First-principles data

| Crystal | Symmetry | Method | Remark | Result |
|---|---|---|---|---|
| Ga5Ba4LiSe12 | P-421c | revPBE | - | cell volume (Z = 2) 1311 Å³ |
| HgTl2S2 | P-1 | r²SCAN | - | cell volume V 291.7 Å³; number of formula units Z 2; volume per atom 29.17 Å³ |
| AlGa3Sb4 | R3m | LDA | - | unit-cell volume (hexagonal axes) 668.0 Å³; number of formula units Z 3 |
| Y2CeCs2S6 | C2/m | r2SCAN+rVV10 | - | unit-cell volume (22 atoms) 687.7 Å³ |
| Mg2SiGeO6 | R3 | revPBE+D3(BJ) | doubtful: the cell isn't fully relaxed | unit cell volume (hexagonal axes, 30 atoms) 281.7 Å³; volume per atom 9.389 Å³ |
| YC | R-3m | r²SCAN | - | volume of the conventional unit cell (hexagonal axes, Z = 6) 200.4 Å³ |
| CdI2-type TiTe2 | - | GGA-PBE | - | unit-cell volume (3 atoms) 85.80 Å³; volume per atom 28.60 Å³ |
| InB3O6 | R-3 | r²SCAN | - | conventional cell volume (hexagonal axes) 682.2 Å³; number of formula units Z 6; volume per atom 11.37 Å³ |